Simulation summary

Measurements on B6O (R-3m) find a density of 2.601 g/cm³. α-hexaboron monoxide was studied in DFT-r2SCAN, where its formation energy relative to the convex hull equals 0.0 meV/atom, its cohesive energy (E_coh) equals 6.47 eV per atom and its calculated density equals 2.62 g/cm³.
When SiO2 (amorphous, silica glass) is measured, the density is 2.21 g/cm³. When SiO2 (α) is measured, the cohesive energy is 1851 kJ/mol (0 K, from formation enthalpies). silicon(IV) oxide [P6₅22] was studied in DFT-r2SCAN, where its formation energy relative to the convex hull equals 20 meV/atom, its cohesive energy (E_coh) equals 6.45 eV per atom and its calculated density equals 1.85 g/cm³.
Rb3BiCd2O6 [C2/m] was studied in DFT-r2SCAN, where its formation energy relative to the convex hull equals 0.0 meV/atom, its cohesive energy (E_coh) equals 3.34 eV per atom, its calculated density equals 6.65 g/cm³ and its DFT+SOC formation energy equals -1.321 eV per atom.
PbAgLiBr₄ [Imma] was studied in r²SCAN+rVV10, where its formation energy relative to the convex hull equals 46 meV/atom, its cohesive energy (E_coh) equals 3.00 eV per atom, its calculated density equals 5.22 g/cm³ and its DFT+SOC formation energy equals -0.984 eV per atom.
PaFr₃S₄ [Cmmm] was studied in r²SCAN+rVV10, where its formation energy relative to the convex hull equals 0.0 meV/atom, its calculated density equals 5.84 g/cm³ and its DFT+SOC formation energy equals -1.605 eV per atom.
CsTlTiCl6 [P312] was studied in r²SCAN+rVV10, where its formation energy relative to the convex hull equals 112 meV/atom, its cohesive energy (E_coh) equals 3.61 eV per atom, its calculated density equals 3.18 g/cm³ and its DFT+SOC formation energy equals -1.823 eV per atom.
Within r²SCAN+rVV10, Cs2PbZn2Te4 [C2/m] is found to have a formation energy relative to the convex hull of 13 meV/atom, a cohesive energy (E_coh) of 2.83 eV per atom, a calculated density of 5.72 g/cm³ and a DFT+SOC formation energy of -0.798 eV per atom.
Within r²SCAN+rVV10, Ac₂NdNa₃Se₆ [C2/m] (remark: 4f levels left out) is found to have a formation energy relative to the convex hull of 7 meV/atom, a calculated density of 5.45 g/cm³ and a DFT+SOC formation energy of -1.967 eV per atom.
Y₃ErLi₄Se₈ [R3̄m] was studied in DFT-r2SCAN, where its formation energy relative to the convex hull equals 0.0 meV/atom and its calculated density equals 4.92 g/cm³.
NpBaF₆ [Fm3̄m] was studied in DFT-r2SCAN, where its formation energy relative to the convex hull equals 66 meV/atom, its cohesive energy (E_coh) equals 5.49 eV per atom, its calculated density equals 3.74 g/cm³ and its DFT+SOC formation energy equals -4.028 eV per atom.
Within r²SCAN+U, Tutton salt Cs₂Ni(SO₄)₂·6H₂O is found to have a formation energy relative to the convex hull of 0.0 meV/atom and a calculated density of 2.90 g/cm³.
ScMnBa₂S₅ [Cmc2₁] was studied in r²SCAN+rVV10, where its formation energy relative to the convex hull equals 63 meV/atom, its cohesive energy (E_coh) equals 5.01 eV per atom and its calculated density equals 4.00 g/cm³.
Within DFT-r2SCAN, SrYO₄B [Pnma] is found to have a formation energy relative to the convex hull of 0.0 meV/atom, a cohesive energy (E_coh) of 6.70 eV per atom and a calculated density of 4.36 g/cm³.
Within DFT-r2SCAN, SnHfCa₂O₆ [P2₁/c] is found to have a formation energy relative to the convex hull of 0.0 meV/atom, a cohesive energy (E_coh) of 6.17 eV per atom, a calculated density of 6.27 g/cm³ and a DFT+SOC formation energy of -3.079 eV per atom.
Within r²SCAN+rVV10, C₆H₆O₇ [P2₁2₁2₁] is found to have a formation energy relative to the convex hull of 155 meV/atom, a cohesive energy (E_coh) of 5.01 eV per atom and a calculated density of 1.84 g/cm³.
Within DFT-r2SCAN, GdSmLi₂F₈ [I4̄] (remark: 4f levels left out) is found to have a formation energy relative to the convex hull of 9 meV/atom, a calculated density of 5.25 g/cm³ and a net moment μ_net not counting the samarium 4f electrons of 7 μB per formula unit.
Os₂La₅O₁₂ [C2/m] was studied in DFT-r2SCAN, where its formation energy relative to the convex hull equals 44 meV/atom, its cohesive energy (E_coh) equals 6.56 eV per atom, its calculated density equals 7.30 g/cm³ and its DFT+SOC formation energy equals -2.886 eV per atom.
When MgCu2SiS4 (orthorhombic, Pmn21) is measured, the density is 3.392 g/cm³ (from X-ray cell). MgCu₂SiS₄ [I4̄2m] was studied in DFT-r2SCAN, where its formation energy relative to the convex hull equals 3 meV/atom, its cohesive energy (E_coh) equals 4.09 eV per atom and its calculated density equals 3.44 g/cm³.
C2H5O3Re [P21/c] was studied in r²SCAN+rVV10, where its formation energy relative to the convex hull equals 213 meV/atom, its cohesive energy (E_coh) equals 4.61 eV per atom, its calculated density equals 3.81 g/cm³ and its DFT+SOC formation energy equals -0.634 eV per atom.
Within r²SCAN+U, Na₂FeAsO₇C [P2₁/m] is found to have a formation energy relative to the convex hull of 13 meV/atom and a calculated density of 3.15 g/cm³.
Within DFT-r2SCAN, KCdZn₂B₂O₆F [P3̄1c] is found to have a formation energy relative to the convex hull of 0.0 meV/atom, a cohesive energy (E_coh) of 4.90 eV per atom and a calculated density of 4.21 g/cm³.
PuCaKCl₆ [P3̄1c] was studied in r²SCAN+U, where its formation energy relative to the convex hull equals 21 meV/atom and its calculated density equals 3.03 g/cm³.
PuLiCsS₃ [P2₁/m] was studied in r²SCAN+rVV10, where its formation energy relative to the convex hull equals 6 meV/atom, its cohesive energy (E_coh) equals 4.27 eV per atom, its calculated density equals 4.77 g/cm³ and its DFT+SOC formation energy equals -1.724 eV per atom.
Within DFT-r2SCAN, CuLi₂N [Pnma] is found to have a formation energy relative to the convex hull of 0.0 meV/atom, a cohesive energy (E_coh) of 3.33 eV per atom and a calculated density of 3.57 g/cm³.
NiSiSe₃ [C2/m] was studied in r²SCAN+rVV10, where its formation energy relative to the convex hull equals 56 meV/atom, its cohesive energy (E_coh) equals 3.97 eV per atom and its calculated density equals 4.73 g/cm³.
Ce₂Cs₂O₅ [C2/m] was studied in DFT-r2SCAN, where its formation energy relative to the convex hull equals 97 meV/atom, its cohesive energy (E_coh) equals 5.44 eV per atom and its calculated density equals 4.90 g/cm³.
Within DFT-r2SCAN, SnAg₂SrF₈ [P2/m] is found to have a formation energy relative to the convex hull of 55 meV/atom, a cohesive energy (E_coh) of 4.04 eV per atom, a calculated density of 5.27 g/cm³ and a DFT+SOC formation energy of -2.552 eV per atom.
Within r²SCAN+rVV10, Ge3Cl5F [Cm] is found to have a formation energy relative to the convex hull of 71 meV/atom, a cohesive energy (E_coh) of 3.28 eV per atom and a calculated density of 2.95 g/cm³.
Within r²SCAN+rVV10, TmTlS₂ [R3̄m] (remark: 4f levels left out) is found to have a formation energy relative to the convex hull of 0.0 meV/atom, a calculated density of 7.29 g/cm³ and a DFT+SOC formation energy of -1.706 eV per atom.
CuMgAs [Pnma] was studied in DFT-r2SCAN, where its formation energy relative to the convex hull equals 18 meV/atom, its cohesive energy (E_coh) equals 3.25 eV per atom and its calculated density equals 5.53 g/cm³.
Within DFT-r2SCAN, Sr3BiAlO6 [P21/c] is found to have a formation energy relative to the convex hull of 0.0 meV/atom, a cohesive energy (E_coh) of 5.34 eV per atom, a calculated density of 6.06 g/cm³ and a DFT+SOC formation energy of -2.730 eV per atom.
Experiment gives Si (Fd-3m) a cohesive energy of 4.63 eV per atom (0 K). Experiment gives Si (phase not stated) a density of 2.33 g/cm³ (77 K). Within DFT-r2SCAN, elemental silicon [P2₁/m] is found to have a formation energy relative to the convex hull of 37 meV/atom, a cohesive energy (E_coh) of 4.63 eV per atom and a calculated density of 2.25 g/cm³.